DFT results

VO2 (Cmcm, No. 63)
functional: PBEsol+DMFT
max. long-lived d moment (PM state): 1.911 μ_B
maximum instantaneous local moment of a d shell: 2.152 μ_B

TlAgOsCl6 (C2, No. 5)
functional: r2SCAN+rVV10
occupied Os 5d band center relative to the valence band maximum: -3.54 eV
number of electrons in occupied 3p states per Cl atom: 5.4
occupied Cl 3p band center relative to the valence band maximum: -3.55 eV